First-principles data

LAK predicts that Pd on the Mg site (site 1 of 2) in dimagnesium silicate (Mg2SiO4) (P-3m1, No. 164) (1 in 8) has a calculated E_LUMO − E_HOMO of 1.576 eV. r2SCAN meta-GGA gives In4MgSc2Y (R-3m, No. 166) a mean atoms-in-molecules (AIM) charge on Y of 1.41 e, a mean atoms-in-molecules (AIM) charge on Sc of 1.35 e, a mean atoms-in-molecules (AIM) charge on Mg of 1.49 e and a mean atoms-in-molecules (AIM) charge on In of -1.40 e. r2SCAN+rVV10 predicts that AsI7 (P-42_1m, No. 113) has a magnetic moment per atom of 0.00 μB per atom. r2SCAN with HSE06 band edges predicts that F on S's site in MgZn3S4 (I-42m) (remark: further charges may be stable) has a (+/-) charge transition level above the VBM of 2.74 eV and a (+/-) charge transition level below the CBM of 0.88 eV. r2SCAN meta-GGA gives AsSe4Y5 (Immm, No. 71) a magnetic moment per atom of 0.00 μB per atom. PET-OMat-S (machine-learned potential) gives Pd2SrZr (P4/mmm, No. 123) a ΔHf of -0.61 eV atom⁻¹. r2SCAN+rVV10 gives the (10-14) facet of N2NaRe (P6_3/mmc, No. 194) a surface energy of 2.18 J m-2. BEEF-vdW predicts that cubic niobium-three-tin has a lattice constant a of 5.326 Å. In the lab, it shows a = 5.29 Å (A15, annealed at 1200 C). r2SCAN meta-GGA predicts that PtScSi2 (Pnma, No. 62) has a ΔHf of -0.90 eV atom⁻¹. r2SCAN meta-GGA gives AgF5Sc (Immm, No. 71) (remark: has imaginary modes) a minimum phonon frequency (negative if imaginary) of -162 cm⁻¹, a largest phonon frequency in the Brillouin zone of 652 cm⁻¹ and an ωLO,max at Γ of 652 cm⁻¹. optB88-vdW gives fluorite-type PtSn2 (-2.4% biaxial strain in the (110) plane) a lowest zone-centre optic mode frequency (negative when imaginary) of 106.1 cm⁻¹. r2SCAN meta-GGA predicts that B2Ir2LaN2Y (P4mm, No. 99) has an average Bader volume of La of 18.3 Å3, an average Bader volume of Y of 14.1 Å3, an average Bader volume of Ir of 17.6 Å3, an average Bader volume of B of 5.0 Å3 and an average Bader volume of N of 15.6 Å3.